Calculated properties

r²SCAN gives SnIrHf [P6̄2m] a unit cell volume of 170.4 Å³ and a number of formula units Z of 3.